Simulation summary

crystal; symmetry; case; functional; remark; specific surface energy [J m-2]
AuCu5; Cmmm; (100) surface, 9.2 Å film; rMS-RPBEl; doubtful: it includes the strain energy of another functional's geometry; 1.49
Ba2Sr2AsPH2; P21; (111) surface; r2SCAN+rVV10; -; 0.62
Pd2YSi2(100) slab; I4/mmm; d_slab = 12.3 Å; GGA-PBEsol; -; 1.78
HgSnCs2Br6(11-20) slab; R-3; d_slab = 12.0 Å; mBEEF; doubtful: it includes the strain energy of another functional's geometry; 0.08
CaRh2As2; I4/mmm; (103) surface; r²SCAN; -; 0.54
LiBTe2(211) slab; I-42d; -; r2SCAN+rVV10; -; 0.45
Al4GeSb2Te(110) slab; I-42m; -; r2SCAN+rVV10; -; 0.78
δ-Pd2Al3; P-3m1; (0001) surface; r²SCAN; -; 1.60
AgScCr2O8·2H2O(010) slab; P-1; H-terminated, with a half-occupied layer of O2H2 and O beneath; r²SCAN; -; 0.26
(C2H6)(CH4)(HCl)2(PCl2F); P1; (10-1) slab; r2SCAN+rVV10; -; 0.10
AlGa3InP5(010) slab; Cm; d_slab = 5.9 Å; r²SCAN; -; 0.93
Ga3Pt9B4(20-21) slab; P-62c; -; r²SCAN; -; 1.55
ReW2C3(01-12) slab; R32; -; r²SCAN; -; 3.81
Cd11Zn4AlPTe15; Cm; (110) surface; r²SCAN; -; 0.27
IrLa16Si11(121) slab; P-4; -; r²SCAN; -; 0.97
Bi2GeTe4(0001) slab; R-3m; -; r2SCAN+D4; -; 0.12
Be4LiP3(105) slab; I4mm; -; r²SCAN; -; 0.50
SnBeSb2(101) slab; I-42d; terminated by a half-occupied layer of Sb, with Be beneath; r2SCAN+rVV10; -; 0.85
WC-type zirconium monotelluride(11-20) slab; -; -; r²SCAN; -; 1.10
Pd2YLaAs2(10-12) slab; P-3m1; As-terminated, with Pd beneath; r²SCAN; -; 1.04
AuCu3-type In3Sc(221) slab; Pm-3m; -; r²SCAN; -; 0.76
Hg2PoTe(110) slab; Cmmm; -; r2SCAN+rVV10; -; 0.13
Fe2CoTe3(001) slab; Pmmn; -; r²SCAN; -; 0.05
Ga2IrNi5(041) slab; Pbam; -; r²SCAN; -; 1.76
TiB12(110) slab; Fm-3m; -; r²SCAN; perhaps lowered by a distortion; 2.73
Al3GaGe2SbAs3(11-26) slab; R3m; -; r²SCAN; -; 0.81
RuCo2Mg3(110) slab; Fd-3m; -; r²SCAN; -; 1.41
AuCd-type PtMo(101) slab; -; -; r²SCAN; -; 2.90
orthorhombic calcium titanium trioxide(001) slab; -; -; r²SCAN; -; 1.13
dipotassium pentafluoroaluminate(100) slab; P4/mmm; -; r²SCAN; -; 0.30
Fe3Mo2Si(10-11) slab; P6_3/mmc; -; r²SCAN; -; 2.93
InAsSe(001) slab; Pnma; -; r2SCAN+rVV10; -; 0.19